DFT results

Pb3SnS4 in R-3m (+2.4% biaxial strain in the (0001) plane) was studied in DFT (LDA), where its wavenumber of the lowest-lying optical phonon at the Brillouin zone centre (negative if imaginary) equals -48.57 cm^-1.
rhombohedral Cd4ZnSe2Te3 in R3m, No. 160 was studied in DFT (r2SCAN), where its wavenumber of the lowest-lying optical phonon at the Brillouin zone centre (negative if imaginary) equals 22.16 cm^-1, its isotropic average of the lattice thermal conductivity tensor at 300 K equals 3.808 W/mK, its in-plane (⊥ c) lattice thermal conductivity at 300 K equals 4.118 W/mK and its Tr(κL)/3 at 300 K with zero isotopic mass variance equals 3.856 W/mK.